| Crystal | Method | Remark | Allen-Feldman thermal conductivity at 300 K [W m⁻¹ K⁻¹] | Thermal diffusivity (300 K) [mm²/s] |
|---|---|---|---|---|
| Ge$_{32}$Sb$_{32}$Se$_{36}$ glass (at.%) | r2SCAN+rVV10 | a learned potential made the glass; this method failed its lab check; its conductivities tend to be low | 0.172 | 0.123 |